Simulation summary

When CuGaF6 in R-3 (at 300 kelvin) is calculated with r²SCAN, the 50% thermal conductivity accumulation frequency at 100 nm grain size is 97 cm-1 and the 90% thermal conductivity accumulation frequency at 100 nm grain size is 214 cm-1.
We ran r²SCAN on Na3BiO4 in P2/c (at 600 K) and found that its 50% thermal conductivity accumulation frequency at 100 nm grain size is 59 cm-1 and its 90% thermal conductivity accumulation frequency at 100 nm grain size is 381 cm-1.